Calculations on MgZn2-type Fe₂Sc with r2SCAN yield a net magnetic moment of 3.43 μB/formula unit. Calculations on WTaAgO₆ (Ima2, #46) with r2SCAN+rVV10 yield a total magnetic moment per formula unit of 0.00 μB. With r2SCAN, we obtain for Al₃TlN₄ (Pmn2₁, #31) a net moment of 0.00 μB/formula unit. With r2SCAN+rVV10, we obtain for AlGd₃O (Pm3̄m, #221) a total spin moment of 0.00 μB per formula unit. Calculations on GaLuO₃ (P6₃cm, #185) with HSE06 yield a net moment of 0.00 μB/formula unit. With PBEsol+SOC, we obtain for ThCr2Si2-type Co₂NpSi₂ a magnetic moment of 0.00 μB per formula unit. Calculations on Cr₅W₃ (Amm2, #38) with r2SCAN yield a total spin moment per formula unit of 0.11 μB. Calculations on RhFeLa₂O₆ (P2₁/c, #14) with r2SCAN yield a total magnetic moment of 0.00 μB per formula unit. With r2SCAN+U, we obtain for Rb2TlFeO4 (I-4) a total spin moment per formula unit of 0.00 μB. With r2SCAN, we obtain for LiTaMo3S8 (P63/mmc) a net moment per formula unit of 0.00 μB. Calculations on BiMg₃As₂P (P6₃mc, #186) with r2SCAN+rVV10 yield a magnetic moment of 0.00 μB/formula unit. Calculations on MnNiBi2 (P-3m1) with PBEsol (remark: another spin order may be lower) yield a net magnetic moment of 3.99 μB per formula unit.